Calculated properties

Zr2Co2Al in Immm; PBEsol; calculated band gap 0.00 eV